Computed values

Ba₃GeO₄ (Pmn2₁, orthorhombic) | r2SCAN with the gap of HSE06, with independent particles | maximum principal long-wavelength index of refraction: 2.09 | effective single-oscillator energy: 6.2 eV
Ca₈As₃PI₄ (R3̄m, rhombohedral) | r2SCAN+rVV10 | formation energy from the elements: -1.65 eV atom⁻¹
SnSeS (C2/m) | r2SCAN+rVV10 and r2SCAN | hole Fröhlich coupling constant: 1.27 | hole polaron stabilization energy: 39 meV | effective mass of the hole polaron: 0.94 m_0 | mean polar LO phonon energy: 31 meV
Hf₃AgN (Cmcm, orthorhombic) | DFT-r2SCAN | average Bader volume of Hf: 15.8 Å3 | average Bader volume of Ag: 25.1 Å3 | average Bader volume of N: 12.1 Å3
Ba₂La₂Cu₂Se₃S₃ (Pm, monoclinic) | DFT-r2SCAN | average volume per atom: 27.9 A^3/atom
W₂MoRu (Fm3̄m, cubic) | r2SCAN+rVV10+SOC | DOS within ~0.2 eV of E_F: 0.962 states/eV per atom | Fermi velocity averaged over the Fermi surface: 3.832 10⁵ m/s
Mo₃N (P6₃22, hexagonal) | DFT-PBEsol | calculated energy band gap: 0.00 eV
NiSnBi (R3̄m, rhombohedral) | r2SCAN+rVV10 | electron occupation of the 6s subshell per bismuth atom: 1.9 | Bi 6s-band center vs. E_F (occupied states): -10.89 eV | electron occupation of the 6p subshell per bismuth atom: 3.2 | Bi 6p-band center vs. E_F (occupied states): -2.89 eV
Zr₂Rh₄In₃ (C2/m, monoclinic) | DFT-r2SCAN | 450 nm reflectance: 49 % | 550 nm reflectance: 52 % | 633 nm reflectance: 50 % | 650 nm reflectance: 50 %
wolframite-type gallium orthotantalate (P2/c, monoclinic) | mBJ | calculated lowest direct band-gap energy E_dir: 5.257 eV
Co3Pt (Pmmm) | DFT-r2SCAN | bandgap calculated with spin–orbit coupling (SOC): 0.00 eV
CaNiIn₂ (Cmcm, orthorhombic) | DFT-r2SCAN | C44: 34.8 GPa | C55: 58.5 GPa | C66: 32.9 GPa